First-principles data

We ran SevenNet-l3i5+D3(BJ) (machine-learned potential) on TiSHBr [R3m, rhombohedral] and found that its volume of the conventional unit cell (hexagonal axes) is 187.9 Å³, its number of atoms in the cell is 12 and its volume per atom is 15.66 Å³.
We ran r2SCAN meta-GGA on MgZrNb2N4 [Pmma] and found that its volume of the conventional unit cell is 172.3 Å³ and its number of formula units Z is 2.
When Ga4As3Bi [Amm2, orthorhombic] is calculated with DFT (PBEsol), the volume of the conventional unit cell is 396.7 Å³, the number of atoms in the cell is 16 and the volume per atom is 24.79 Å³.
When Ta9Au2 [R-3m, rhombohedral] is calculated with r2SCAN meta-GGA, the volume of the conventional unit cell (hexagonal axes, Z = 3) is 586.7 Å³ and the volume per atom is 17.78 Å³.
When Ba3W2O9 [R-3c] is calculated with r2SCAN meta-GGA, the volume of the conventional unit cell (hexagonal axes, 84 atoms) is 1251 Å³.
We ran rVV10 on V3S2Se4 [P-3m1, trigonal] and found that its volume of the conventional unit cell (Z = 1) is 178.8 Å³.
When ReO3-type CaHfF6 is calculated with r2SCAN meta-GGA, the volume of the conventional unit cell (32 atoms) is 615.4 Å³.
When ordered CaS0.25Se0.75 [Cmmm, orthorhombic] is calculated with r2SCAN meta-GGA, the volume of the conventional unit cell (16 atoms) is 405.7 Å³.